Simulation summary

Ag2ZnSiTe4 in I-42m, electrons
functional: HSE06+SOC
maximum power factor per unit relaxation time (PF/τ) at 300 K: 4.6 ×10¹⁰ W/(m K² s)
maximum power factor per unit relaxation time (PF/τ) at 600 K: 15 ×10¹⁰ W/(m K² s)
maximum power factor per unit relaxation time (PF/τ) at 900 K: 30 ×10¹⁰ W/(m K² s)

MnAlTe in F-43m
functional: GGA-PBEsol
remark: not the ground state; without LO-TO splitting
highest phonon wavenumber at q = 0 (without LO–TO splitting): 179 1/cm

Mg2ScO2(BO3) in Pbam
functional: r²SCAN
C11: 308 GPa
C12: 97.5 GPa
C13: 75.2 GPa
C22: 355 GPa
C23: 67.9 GPa
C33: 284 GPa

pyrargyrite (silver thioantimonite) in R3c
functional: r²SCAN
splitting of the top two valence bands: 1.11 eV